First-principles data

C2Ca2F2KNaO6 in P-3m1 by r²SCAN -> ρ 2.69 g/cm^3, decomposition energy ΔEd (compound minus competing phases) 128 meV per atom, cohesive energy (E_coh) 5.34 eV atom⁻¹
Au5Cd in F-43m by PET-OMat-S (machine-learned potential) -> speed of sound (longitudinal, polycrystalline) 2.937 km/s, polycrystalline shear wave velocity 1.066 km/s, Debye temperature (elastic) 133.3 K
monoclinic O4WZn by DD-r²SCANH with spin-orbit coupling -> lowest direct band-to-band transition energy minus band gap in DD-r2SCANH 0.04 eV
ScRhGe in Pnma by r²SCAN -> ρ 7.34 g/cm^3, decomposition energy ΔEd (compound minus competing phases) 52 meV per atom, cohesive energy (E_coh) 5.45 eV atom⁻¹, total DOS at the Fermi energy 0.36 per eV per atom
CaAlSnH in P3m1 by r²SCAN+rVV10 -> average volume per atom 20.4 Å3/atom
F6PtTi in R-3 by r²SCAN -> average volume per atom 13.7 Å3/atom
Ba2InLaSe5 in Cmc21, gap: HSE06, wavelength: 589, thickness: 500 by an independent-particle absorption spectrum (r²SCAN+rVV10, shifted to HSE06's gap) -> calculated energy of the absorption threshold above the fundamental gap 0.14 eV, polarization anisotropy of the absorption onset 0.14 eV, optical absorption coefficient α at 589 nm 1.47 per μm, theoretical maximum solar cell efficiency for a film 500 nm thick 20.3 %
Br3ClCuLi3 in P3m1 by r²SCAN+rVV10 -> ρ 3.29 g/cm^3, decomposition energy ΔEd (compound minus competing phases) 34 meV per atom, cohesive energy (E_coh) 3.30 eV atom⁻¹